DFT results

Task: estimate the DFT (r2SCAN) result for rhombohedral La4Ag2GaAl in R-3m, #166.
Answer: unit cell volume (hexagonal axes) 669.8 Å³ and number of formula units Z 3

Task: estimate the DFT (r2SCAN) result for Ta2ZnC in P63/mmc.
Answer: unit cell volume (Z = 2) 113.8 Å³

Q: What does DFT (r2SCAN) give for orthorhombic LiSrPu2N4 in Cmcm, #63?
A: The cell volume V is 457.6 Å³ and the number of atoms in the cell is 32.

Task: estimate the DFT (r2SCAN) result for rhombohedral Cd3BeS3Se in R3m, #160.
Answer: conventional cell volume (hexagonal axes, 24 atoms) 551.7 Å³ and volume per atom 22.99 Å³

Task: estimate the DFT (r2SCAN) result for cubic Laves phase SrPd2 in Fd-3m.
Answer: cell volume (Z = 8) 485.0 Å³ and volume per atom 20.21 Å³

Q: What does hybrid DFT (HSE06) give for distorted infinite-layer CaFeO2?
A: The unit-cell volume is 102.5 Å³ and the number of formula units Z is 2.

Q: What does MACE-MPA-0 (machine-learned potential) give for rhombohedral Ga4AlIn3As8 in R3m, #160?
A: The unit-cell volume (hexagonal axes, 48 atoms) is 1246 Å³.

Task: estimate the DFT-PBEsol result for rhombohedral Na4BaBi2 in R-3m, #166.
Answer: volume of the unit cell (hexagonal axes, 21 atoms) 678.8 Å³ and volume per atom 32.32 Å³

Task: estimate the DFT (LDA) result for rhombohedral mercuric oxide in R3m, #160.
Answer: conventional cell volume (hexagonal axes) 295.4 Å³, number of atoms in the cell 18 and volume per atom 16.41 Å³

Q: What does DFT (r2SCAN) give for Cd3HgTe4 in P3m1?
A: The cell volume V is 282.8 Å³, the number of formula units Z is 1 and the volume per atom is 35.35 Å³.

Task: estimate the r²SCAN+rVV10 result for hexagonal Tl3OBr in P6_3/mmc, #194.
Answer: unit-cell volume 265.1 Å³ and number of formula units Z 2

Q: What does DFT (r2SCAN) give for monoclinic RbTlIn2Cl4 in P2/m, #10?
A: The cell volume (Z = 1) is 268.8 Å³.